Computed values

InAl5PAs5 (Pmm2)
functional: DFT (PBEsol)
Hill shear modulus: 37.89 GPa
Young's modulus (Voigt–Reuss–Hill average): 96.62 GPa
Poisson's ratio νH in the Hill approximation: 0.275
estimated Vickers hardness (empirical correlation): 5.722 GPa
longitudinal wave velocity of the polycrystalline aggregate: 5.599 km s⁻¹

BaTa4O11 (P6322)
functional: DFT (r2SCAN)
average Bader volume per Ba atom: 22.4 Å3
average Bader volume per Ta atom: 9.1 Å3
average Bader volume per O atom: 13.6 Å3

AlAs, mobile electrons
functional: r2SCAN + spin-orbit coupling
(PF/τ)_max (900 K, abs(S) ≥ 100 μV/K): 46 ×10¹⁰ W/(m K² s)

NdNi9In2 (#127)
functional: DFT (r2SCAN)
g(EF): 0.77 per eV per atom

Ca4N2HCl (#166)
functional: DFT (r2SCAN)
static dielectric constant ε0: 13.8

Pd2AuIn (#51)
functional: DFT (r2SCAN)
g(EF): 0.25 per eV per atom

Ru3Pt2 (#12)
functional: DFT (r2SCAN)
4d orbital population per Ru atom (occupied states): 7.2
centre of gravity of the occupied Ru 4d states with respect to the Fermi energy: -3.05 eV
5d orbital population per Pt atom (occupied states): 8.8
centre of gravity of the occupied Pt 5d states with respect to the Fermi energy: -4.28 eV

CrZrSbO6 (#102)
functional: r2SCAN+U
energy above the convex hull: 43 meV/atom
ρ: 5.78 g/cm^3
DFT+SOC formation energy: -2.564 eV/atom